{"compound": "CsCl-type LaHg", "space_group": "Pm-3m", "method": "DFT-PBE", "cell volume [Å³]": 60.31, "number of formula units Z": 1}
{"compound": "BaSr2FeSn2O9", "space_group": "No. 164", "method": "DFT-PBEsol", "cell volume [Å³]": 193.6, "number of atoms in the cell": 15}
{"compound": "BaLa2Ir", "space_group": "No. 160", "method": "DFT-r2SCAN", "cell volume (hexagonal axes, Z = 3) [Å³]": 489.7}
{"compound": "CdZnTe2", "space_group": "No. 160", "method": "DFT-PBEsol", "cell volume (hexagonal axes) [Å³]": 372.1, "number of atoms in the cell": 12}
{"compound": "KCdPS4", "space_group": "No. 82", "method": "DFT-HSE06", "cell volume [Å³]": 424.3, "number of formula units Z": 2}
{"compound": "Mn7Ti(PO4)12", "space_group": "No. 1", "method": "r2SCAN+U", "cell volume (68 atoms) [Å³]": 783.4, "volume per atom [Å³]": 11.52}
{"compound": "Ag16Al16GeSe23S8", "space_group": "No. 3", "method": "r2SCANh", "cell volume (64 atoms) [Å³]": 1513}
{"compound": "In4GaNAs4", "space_group": "No. 44", "method": "DFT (LDA)", "cell volume [Å³]": 474.9, "number of atoms in the cell": 20, "volume per atom [Å³]": 23.74}
{"compound": "ZrGeTe4", "space_group": "No. 36", "method": "DFT-PBE", "cell volume [Å³]": 772.3, "number of formula units Z": 4, "volume per atom [Å³]": 32.18}
{"compound": "RuCuAl4", "space_group": "P4/mmm", "method": "MACE-MPA-0 (machine-learned potential)", "cell volume (6 atoms) [Å³]": 99.86}
{"compound": "selenium(VI) oxide (SeO3)", "space_group": "No. 114", "method": "MACE-MPA-0+D3(BJ) (machine-learned potential)", "remark": "doubtful: it relaxed to a cell whose proportions differ from the given one's by over 8%", "cell volume [Å³]": 543.5, "number of formula units Z": 8, "volume per atom [Å³]": 16.98}
{"compound": "Ba2Pb", "space_group": "No. 62", "method": "r2SCAN+rVV10", "cell volume [Å³]": 528.3, "number of atoms in the cell": 12, "volume per atom [Å³]": 44.02}